First-principles data

formula, space group, system, method, remark, result
CmIrH6, R-3m, 193Ir Mössbauer spectrum, r2SCAN meta-GGA, -, Ir isomer shift relative to Ir metal 0.77 mm/s
CaZn2Ga6, P4/mmm, -, r2SCAN meta-GGA, -, volume per atom 18.4 Å3/atom
C₁₆H₁₃BrN₂O₅Pd, P1̄, -, r²SCAN+rVV10, -, distance between the nearest hydrogen and carbon atoms 1.07 Å; distance between the nearest carbon and oxygen atoms 1.22 Å; distance between the nearest nitrogen and carbon atoms 1.32 Å; distance between nearest carbon atoms 1.36 Å; distance between the nearest palladium and carbon atoms 1.94 Å; distance between the nearest palladium and bromine atoms 2.55 Å
Ag₃AlSe₃, P2₁/c, -, r²SCAN+rVV10, -, energy above the convex hull 34 meV per atom; atomisation energy per atom 3.48 eV per atom; density ρ 6.06 g/cc
Fe3CoMn2, P4/mmm, -, DFT (PBEsol), doubtful, "speed of sound (shear waves, polycrystal) 4.054 km/s; Debye temperature from elastic constants 612.9 K"
Sr₃SiO, Imma, -, r²SCAN + SOC, "The undoped crystal's own electrons and holes change the coefficient by 10 μV/K or more up to 10¹⁸ per cm³ at 600 K and up to 10¹⁹ at 900 K, and the second set's often at heavier doping and lower temperature too. Those values hang on the gap, and on giving electrons and holes the same relaxation time. r2SCAN usually makes a gap too narrow. HSE06 gives these bands a gap of 0.58 eV", "thermopower S (undoped, a direction, 300 K) -22 μV K⁻¹; thermopower S (undoped, a direction, 600 K) -24 μV K⁻¹; thermopower S (undoped, a direction, 900 K) -12 μV K⁻¹; thermoelectric power of the undoped crystal parallel to the b axis at room temperature -136 μV K⁻¹; thermoelectric power of the undoped crystal parallel to the b axis at 600 K 45 μV K⁻¹; thermoelectric power of the undoped crystal parallel to the b axis at 900 K 55 μV K⁻¹"
CsAsOF₄, P2₁/c, -, r2SCAN meta-GGA, -, energy above the convex hull 0.0 meV per atom; atomisation energy per atom 3.86 eV per atom; density ρ 4.21 g/cc
NaSc₂F₇, Cmmm, -, r2SCAN meta-GGA, -, energy above the convex hull 40 meV per atom; atomisation energy per atom 5.51 eV per atom; density ρ 3.01 g/cc
(001) LiCu₃ZnSi₂S₇ surface, Cc, -, r2SCAN meta-GGA, may be polar, specific surface energy 0.55 J m-2
Rh2SbTe, P-6m2, -, r2SCAN meta-GGA, -, Rh 4d PDOS at EF (states/eV/Rh atom) 0.56; Sb 5s PDOS at EF (states/eV/Sb atom) 0.048; Sb 5p PDOS at EF (states/eV/Sb atom) 0.30; Te 5s PDOS at EF (states/eV/Te atom) 0.058; Te 5p PDOS at EF (states/eV/Te atom) 0.44
CsKSe, P4/nmm, with the lattice vectors of CsTlSe, rMS-RPBEl, -, hole effective mass mh* harmonically averaged over directions 1.915 mₑ; median photon energy of the optical transitions 5.783 eV
ThRh₄B₄, P4₂/nmc, -, r2SCAN meta-GGA, -, enthalpy of formation -0.63 eV per atom